{"compound": "Sn-doped Cu (0.072% Sn, grain size d = 200 nm, Σ5(310) GBs)", "method": "PBE", "seg. energy [eV]": -0.871}